monoclinic CdZnSr2O2Se2 [Cm, #8], on the lattice of Sr2ZnCdO2Te2 by PBEsol → lowest zone-center optical phonon frequency (negative if imaginary) 49.46 cm⁻¹, mean clamped-ion dielectric constant 5.301, directionally averaged long-wavelength refractive index 2.303
monoclinic Al2Cu2Te3Se [C2, #5] by r2SCAN+rVV10 → largest principal value of the r2SCAN BTE lattice thermal conductivity tensor at room temperature 8.72 W/mK
monoclinic Mn3O4F2 [C2/m, #12] by r2SCAN+U → electron effective mass m* 1.30 mₑ
trigonal GeSiTe3 [P-31m, #162] by r2SCAN+rVV10 → avg. Im ε_inter for λ from 800 to 2500 nm 9.4